dicalcium plumbide (space group Fm-3m)
functional: LDA
unit-cell volume (Z = 4): 408.2 Å³

Co3Fe (space group Pm-3m)
functional: GGA-PBEsol
conventional cell volume: 42.49 Å³
number of formula units Z: 1

Ca3WInAs5 (space group Cm)
functional: r²SCAN
cell volume V (Z = 16): 4027 Å³

Ba4Bi6Se13 (space group P21/m)
functional: r²SCAN+rVV10
cell volume (Z = 2): 1414 Å³

Pt2CuAl (space group Cmmm)
functional: LDA
unit cell volume: 106.5 Å³
number of atoms in the cell: 8

Sr3Mg2Li2As4 (space group P-3m1)
functional: BEEF-vdW
unit cell volume: 274.1 Å³
number of formula units Z: 1

Ra2SrRhO6 (space group Fm-3m)
functional: r²SCAN
conventional cell volume (40 atoms): 641.6 Å³

InAl5P3Sb3 (space group P3m1)
functional: MS1
volume of the conventional unit cell (Z = 1): 309.0 Å³
volume per atom: 25.75 Å³

RhPdGa2 (space group P4/mmm)
functional: r²SCAN
cell volume (Z = 1): 56.36 Å³

Zr2Pt2PbSi (space group R3m)
functional: r²SCAN
unit cell volume (hexagonal axes, 18 atoms): 373.8 Å³

hohmannite (Fe2O(SO4)2·8H2O) (space group P-1)
functional: r²SCAN+U+rVV10
cell volume (74 atoms): 656.4 Å³

IrWO5 (space group Amm2)
functional: LDA
unit cell volume: 177.9 Å³
number of formula units Z: 2
volume per atom: 12.71 Å³